Calculated properties

As measured, NbSe2 (P63/mmc) has a bulk modulus of 41 GPa.
Q: What does r²SCAN+D3(BJ) give for 3R-NbSe2 (R3m)?
A: The bulk modulus K is 47 GPa.